When MoGe (P4/nmm, tetragonal) is calculated with HSE (remark: doubtful: the smearing may have much effect on the result; without LO-TO splitting), the top optical phonon is 270 cm-1. When Ag2ZnSnS4 (I-42m) is calculated with r2SCAN+rVV10 (remark: without LO-TO splitting), the top optical phonon is 344 cm-1. When CaIn (Pm3̄m, cubic) is calculated with r²SCAN (remark: without LO-TO splitting), the top optical phonon is 156 cm-1. We ran BEEF-vdW on Mo2IrNi (Pmmm) (remark: without LO-TO splitting) and found that its top optical phonon is 233 cm-1. We ran r²SCAN on beta-cobalt pyroarsenate (C2/m, monoclinic) (remark: without LO-TO splitting) and found that its top optical phonon is 993 cm-1. We ran r²SCAN on Cr₃Mo₂WB₆ (C2, monoclinic) (on the lattice of Ta3Mo2WB6) (remark: without LO-TO splitting) and found that its top optical phonon is 654 cm-1. When Co₄PtRh₃ (R3m, rhombohedral) is calculated with MACE-MPA-0 (machine-learned potential) (remark: without LO-TO splitting), the top optical phonon is 253 cm-1. We ran GGA-PBEsol on SrSnN2 (I-42d) (remark: without LO-TO splitting) and found that its top optical phonon is 654 cm-1.